DFT results

Calculations on monoclinic Cr3 O8 Rb1 (C2/m, #12) with r²SCAN+U yield a lowest optical vibration at Γ of 56 cm⁻¹.
With r²SCAN+rVV10, we obtain for cubic Cs2 In2 O3 (P2_13, #198) a lowest optical vibration at Γ of 19 cm⁻¹ and a highest vibration at Γ, with the longitudinal shift of 678 cm⁻¹.
Calculations on tetragonal Ga1 La2 Li2 Pr4 (I4/mmm, #139) with PBEsol yield a lowest optical vibration at Γ of 29 cm⁻¹, a highest vibration at Γ, without the longitudinal shift of 291 cm⁻¹ and a frequency of La in step with its own copies of 53 cm⁻¹.
With r²SCAN+rVV10, we obtain for Pb2SnO4 (P42/mbc) a lowest optical vibration at Γ of 30 cm⁻¹ and a highest vibration at Γ, with the longitudinal shift of 620 cm⁻¹.